{"formula": "TlAm2Cl6", "sg": "P-31m", "xc": "HSE06 hybrid DFT", "computed Eg (one spin channel) [eV]": 5.51}
{"formula": "Fr3KHg2F9", "sg": "P-3m1", "xc": "HSE06 hybrid DFT", "computed Eg (one spin channel) [eV]": 4.41}
{"formula": "CuCr4RhSe8", "sg": "F-43m", "xc": "HSE06 hybrid DFT", "computed Eg (one spin channel) [eV]": 0.76}
{"formula": "quadruple perovskite NaMn7O12", "sg": "Im-3", "xc": "HSE06 hybrid DFT", "computed Eg (one spin channel) [eV]": 4.27}
{"formula": "V3F10", "sg": "Pmma", "xc": "HSE06 hybrid DFT", "computed Eg (one spin channel) [eV]": 6.53}
{"formula": "Cs3AgMn2Br9", "sg": "P-3m1", "xc": "HSE06 hybrid DFT", "computed Eg (one spin channel) [eV]": 4.55}
{"formula": "Mn2VSe4", "sg": "C2/m", "xc": "HSE06 hybrid DFT", "computed Eg (one spin channel) [eV]": 1.63}
{"formula": "Ca3Ce2PaP6", "sg": "C2/m", "xc": "HSE06 hybrid DFT", "computed Eg (one spin channel) [eV]": 1.15}